DFT results

Ag3Au2Sn [R32] was studied in DFT (r2SCAN), where its total spin moment equals 0.00 μB/formula unit.

Within hybrid DFT (HSE06), Gd2Sn2O7 [C2/m] (remark: another spin order may be lower) is found to have a total magnetic moment of 14.00 μB/formula unit.

Mo3VSe5Te3 [P3m1, #156] was studied in DFT (PBE) (remark: another spin order may be lower), where its magnetic moment equals 0.89 μB per formula unit.

Within HSE06+D3, GaInSeS [P-3m1, #164] is found to have a magnetic moment of 0.00 μB/formula unit.

La2TeBr2 [R-3m] was studied in r²SCAN+rVV10, where its net magnetic moment equals 0.00 μB/formula unit.

FeMn4Ge [I41/amd, #141] was studied in DFT (r2SCAN), where its magnetic moment equals 0.00 μB/formula unit.

AlGa2Mn3 [Cmmm, #65] was studied in DFT (r2SCAN) (remark: other calculations of this phase find no net moment), where its total magnetic moment per formula unit equals 8.40 μB.

AsCl5 [P1, #1] was studied in r²SCAN+D3, where its net magnetic moment equals 0.00 μB/formula unit.

ScAl3O6 [R-3] was studied in DFT (r2SCAN), where its total magnetic moment equals 0.00 μB/formula unit.

Within r²SCAN+U, FeLi6Cl8 Suzuki phase is found to have a net moment per formula unit of 0.00 μB.

Pb2CN2S [R-3m, #166] was studied in r²SCAN+rVV10, where its M_tot equals 0.00 μB per formula unit.

NH4GeBr3 [R3m, #160] was studied in r²SCAN+D4, where its net magnetic moment equals 0.00 μB per formula unit.

AgCuGa2O4 [P-6m2] was studied in DFT (r2SCAN), where its magnetic moment equals 0.00 μB/formula unit.

A15 PbNb3 was studied in hybrid DFT (HSE06), where its magnetic moment per formula unit equals 0.99 μB.

Cu3Ge2Sb5 [P1] was studied in r²SCAN+rVV10, where its total spin moment per formula unit equals 0.00 μB.

Co3Fe4 [R-3m, #166] was studied in r²SCAN+rVV10, where its total magnetic moment equals 16.83 μB per formula unit.